compound & space group & theory & remark & result \\
\hline
GaPd$_{2}$Sr$_{5}$ & I4/mcm, No. 140 & r²SCAN & - & (ρλ)_max (worst transport axis) 56.1 ×10⁻¹⁶ Ω m² \\
LaPd6In6 & Immm & r²SCAN & - & (ρλ)_max (worst transport axis) 22.4 ×10⁻¹⁶ Ω m² \\
WTaB$_{2}$ & Pmc2$_{1}$, No. 26 & r²SCAN & - & Ta 5d projected DOS at the Fermi level (states/eV per Ta atom) 0.53; W 5d projected DOS at the Fermi level (states/eV per W atom) 0.65; B 2p projected DOS at the Fermi level (states/eV per B atom) 0.095 \\
NpBi$_{2}$Na$_{3}$Te$_{6}$ & C2/m, No. 12 & r²SCAN+rVV10 & - & minimum bismuth–tellurium bond distance d$_{min}$ 3.14 Å; minimum neptunium–tellurium bond distance d$_{min}$ 3.17 Å; minimum sodium–tellurium bond distance d$_{min}$ 3.19 Å \\
NaK$_{2}$SbCl$_{6}$ & P2$_{1}$/c, No. 14 & r²SCAN+SOC & - & valence-band spin-splitting energy 0.00 meV; valence-band spin-splitting coefficient α 0.00 eV Å; spin splitting of the conduction band 0.00 meV; conduction-band spin-splitting constant α 0.00 eV Å \\
RuFe$_{2}$Cr & P4/mmm, No. 123 & r²SCAN & - & ε$_{2}$^inter(3 eV) 23; ε$_{2}$^inter(5 eV) 7.7 \\
a-B–N–H (46 at.% B, 27 at.% N and 27 at.% H, 2.363 g/cm3) & - & r²SCAN+rVV10 & a learned potential made the glass; the glass is under strong stress & average Born dynamical charge of boron 1.28 e; average Born dynamical charge of hydrogen -0.06 e; average Born dynamical charge of nitrogen -2.11 e \\
BeTi$_{6}$Sb$_{2}$ & P$\bar{6}$2m, No. 189 & r²SCAN & - & ħω_p 2.27 eV; √⟨v_F²⟩ 2.40 ×10⁵ m/s; ρλ 23.5 ×10⁻¹⁶ Ω m²; min. plasma freq. 1.41 eV; max. plasma freq. 3.38 eV; ρ$_{0λ}$ along the best axis 10.3 ×10⁻¹⁶ Ω m² \\
Rh$_{3}$Sr$_{2}$Ge$_{2}$ & Pmma, No. 51 & r²SCAN & - & width of the photon-energy range with hyperbolic dispersion 0.00 eV; average interband ε₂ between 800 and 2500 nm 27 \\
IrCu$_{2}$AgCl$_{8}$ & P$\bar{1}$, No. 2 & r²SCAN+U & - & ħω_p 0.97 eV; √⟨v_F²⟩ 1.23 ×10⁵ m/s; ρλ 68.5 ×10⁻¹⁶ Ω m²; min. plasma freq. 0.68 eV; max. plasma freq. 1.27 eV; ρ$_{0λ}$ along the best axis 41.4 ×10⁻¹⁶ Ω m² \\
SnIr$_{4}$SrP$_{2}$ & P4/mmm, No. 123 & r²SCAN & - & electric field gradient V$_{zz}$ at Sr -6.62 ×10²¹ V/m²; Sr quadrupolar asymmetry parameter η$_{Q}$ 0.00; Sr NQCC (absolute value) 48.8 MHz; highest Sr NQR frequency 8.13 MHz; electric field gradient V$_{zz}$ at Sn -3.53 ×10²¹ V/m²; Sn quadrupolar asymmetry parameter η$_{Q}$ 0.00 \\
BiInBa$_{2}$P & P2$_{1}$/m, No. 11 & r²SCAN+rVV10 & - & DOS at E$_{F}$ with SOC 0.57 per eV per atom \\